We ran r²SCAN on intermetallic Ca2Rh2Al (Immm) and found that its conventional cell volume (10 atoms) is 204.0 Å³.
When HgZnTe2 (mercury zinc telluride) (I-42d) is calculated with HISS, the conventional cell volume is 501.3 Å³, the number of formula units Z is 4 and the volume per atom is 31.33 Å³.
When NaMoO2 (sodium molybdenum oxide) (R-3m) is calculated with GGA-PBEsol, the conventional cell volume (hexagonal axes, Z = 3) is 122.2 Å³.
When HfFeNiSi2 (I-4m2) is calculated with PET-OMat-S (machine-learned potential), the conventional cell volume is 134.8 Å³ and the number of atoms in the cell is 10.
We ran GGA-PBEsol on Nb3VMo2Si2 (niobium vanadium molybdenum silicide) (Pmm2) and found that its conventional cell volume is 119.7 Å³ and its number of formula units Z is 1.
We ran r²SCAN on Zr3Fe2Ga4 (C2/m) and found that its conventional cell volume (Z = 2) is 306.0 Å³.
When hafnium(IV) oxide (HfO2) (P42/nmc) is calculated with GGA-PBE, the conventional cell volume is 67.34 Å³ and the number of formula units Z is 2.
We ran r²SCAN on Bi2Y5O6F9 (C2) and found that its conventional cell volume is 1192 Å³ and its number of formula units Z is 4.
When HgLi2GeS3Se (Cm) is calculated with OFR2, the conventional cell volume is 345.4 Å³, the number of atoms in the cell is 16 and the volume per atom is 21.59 Å³.
When intermetallic Ni3Ga2Sn2 (Cm) is calculated with LDA, the conventional cell volume (Z = 2) is 213.7 Å³ and the volume per atom is 15.26 Å³.
When CaAgAs (calcium silver arsenide) (P63/mmc) is calculated with MACE-MPA-0 (machine-learned potential), the conventional cell volume (6 atoms) is 136.2 Å³.
When In3B4P4As3 (R3m) is calculated with PET-OMat-S (machine-learned potential), the conventional cell volume (hexagonal axes) is 752.3 Å³ and the number of atoms in the cell is 42.